Simulation summary

At the r²SCAN+SOC level, GdC2 in C2/c shows a magnetic moment per atom of 2.32 μB/atom.
According to DFT-r2SCAN, Al₄Ir₂Ca in Pnma, No. 62 has an absorption cross section per unit volume of a small sphere in water from 400 to 700 nm of 21 μm²/μm³ and an absorption cross section per unit volume of a small sphere in water from 700 to 1350 nm of 4.1 μm²/μm³.
At the DFT-HSE06 level, Ag3CuF7 in Cm shows a calculated Eg^dir of 0.09 eV.
At the r²SCAN+rVV10 level, HfYSr₂As₄ in P2/m, No. 10 shows an yttrium electric field gradient (Vzz) of 0.88 ×10²¹ V/m², an EFG asymmetry parameter η at the Y site of 0.71, a hafnium electric field gradient (Vzz) of -4.47 ×10²¹ V/m², an EFG asymmetry parameter η at the Hf site of 0.20, a Hf quadrupolar coupling magnitude of 364 MHz and a highest Hf NQR frequency of 77.7 MHz.
According to DFT-r2SCAN, Zr4SiTe2 in I4/mcm has a zirconium electric field gradient (Vzz) of 4.60 ×10²¹ V/m², an EFG asymmetry parameter η at the Zr site of 0.68, a Zr quadrupolar coupling magnitude of 19.6 MHz, a highest Zr NQR frequency of 5.46 MHz, a silicon electric field gradient (Vzz) of 4.13 ×10²¹ V/m² and an EFG asymmetry parameter η at the Si site of 0.00.
According to r²SCAN+rVV10, CuYBaTe₃ in P2₁/m, No. 11 has a copper electric field gradient (Vzz) of 1.39 ×10²¹ V/m², an EFG asymmetry parameter η at the Cu site of 0.24, a Cu quadrupolar coupling magnitude of 7.42 MHz and a highest Cu NQR frequency of 3.74 MHz.
According to DFT (LDA), Al₃In₃NP₅ in P3m1, No. 156 (+0.5% strain applied along the [1-100] axis) has a volume per atom of 20.7 Å³/atom.
According to DFT (LDA), a sheet of GaB3N2P2 (+1% uniaxial strain in its plane, at right angles to a shortest lattice vector) (remark: doubtful) has a VBM depth below vacuum of 5.38 eV.
At the HSE06 + spin-orbit coupling level, holes in L12 ScAl3 in Pm-3m shows a max. power factor/τ (T = 300 K) of 0.036 ×10¹⁰ W/(m K² s), a max. power factor/τ (T = 600 K) of 0.24 ×10¹⁰ W/(m K² s) and a max. power factor/τ (T = 900 K) of 0.44 ×10¹⁰ W/(m K² s).
According to r²SCAN + spin-orbit coupling, electrons in HoB4 in P4/mbm (remark: The undoped crystal's own electrons and holes change the coefficient by 10 μV/K or more up to 10²¹ per cm³ at 300 K, up to 10²¹ at 600 K and up to 10²¹ at 900 K, and the second set's often at heavier doping and lower temperature too. Those values, of which some even have their sign reversed, hang on the overlap, and on giving electrons and holes the same relaxation time. r2SCAN can close a real gap) has a max. power factor/τ (T = 300 K) of 0.17 ×10¹⁰ W/(m K² s), a max. power factor/τ (T = 600 K) of 0.84 ×10¹⁰ W/(m K² s) and a max. power factor/τ (T = 900 K) of 1.6 ×10¹⁰ W/(m K² s).
At the DFT-r2SCAN level, the (11-1) surface of wolframite-type InVO4 in P2/c shows a γ_surf of 0.80 J/m2.
At the r²SCAN + spin-orbit coupling level, Al₃Mn₂V₃ in Immm, No. 71 shows a magneto-crystalline anisotropy energy density K_MCA of 0.20 MJ/m³, a magnetocrystalline energy of 0.029 meV per magnetic atom, a magnetocrystalline anisotropy field μ₀H_A of 1.2 T, a magnetic hardness parameter of 1.21, a BH_max limit of 35 kJ/m³ and a spin-only saturation magnetization μ₀M_s of 0.42 T.
According to r²SCAN+rVV10 with HSE06 band edges, the Se_As defect in Sr₃Ba₂As₄ in P2₁/c, No. 14 (Wyckoff position 4e (0.4, 0.53, 0.68), at the chemical potential limit most favorable to the defect) (remark: further charges may be stable) has a defect formation enthalpy with the Fermi energy at midgap of 0.20 eV.
At the r²SCAN with HSE06 band edges level, interstitial O in Ge3SiO8 in P3221 shows a trap level Et − Ev (−/2−) of 4.31 eV and a trap depth Ec − Et (−/2−) of 1.54 eV.
According to DFT-r2SCAN, Be₂PN₃ in Cmc2₁, No. 36 has a P 3p orbital occupancy per atom of 1.3, an occupied P 3p band center relative to the valence band maximum of -5.61 eV, a N 2p orbital occupancy per atom of 4.3 and an occupied N 2p band center relative to the valence band maximum of -3.20 eV.
At the r²SCAN+D4 level, GeSi₂As₃ in Cm, No. 8 shows a volumetric mass density of 4.18 g/cm³ and an energy above the convex hull of competing phases of 18 meV/atom.